Computed values

C$_{14}$H$_{9}$Cl$_{2}$NO$_{5}$ [P$\bar{1}$] / r2SCAN+rVV10 / computed bandgap energy: 2.5 eV
MoSe1.727Te0.273 [R3m], random alloy / HSE06 / computed bandgap energy: 1.4 eV
sodium lead fluoride Na$_{4}$PbF$_{6}$ [Cmcm] / HSE06 / computed bandgap energy: 6.1 eV
thallium vanadium sulfide [I$\bar{4}$3m] / revPBE+D3 / computed bandgap energy: 1.9 eV [experiment: band gap = 1.76 eV (cubic, photoconductivity)]